Calculated properties

compound & space group & system & functional & D(E) averaged from about 0.2 eV below to about 0.2 eV above E$_{F}$ [states/eV per atom] & mean Fermi velocity ⟨v$_{F}$⟩ [10⁵ m/s] \\
\hline
Nb$_{3}$Cu & Cmmm & at the lattice parameters of Nb$_{3}$Pd & r2SCAN+rVV10 & 0.840 & 4.280 \\